Computed values

[r2SCAN] Al3 Au1 Pt2 Th3 in P-62m: unit cell volume = 196.0 Å³, number of atoms in the cell = 9, volume per atom = 21.78 Å³
[HSE06] Cu2 La1 Pd1 in R3m: unit cell volume (hexagonal axes) = 237.4 Å³, number of formula units Z = 3, volume per atom = 19.78 Å³